DFT results

crystal; symmetry; theory; free-carrier plasma frequency [eV]; rms electron group velocity at EF [×10⁵ m/s]; ρ0λ product [×10⁻¹⁶ Ω m²]; minimum plasma frequency [eV]; maximum plasma energy ħω_p [eV]; best-axis ρλ [×10⁻¹⁶ Ω m²]
ScHf2Pd9; No. 123; r²SCAN; 3.59; 7.97; 31.7; 3.50; 3.63; 30.3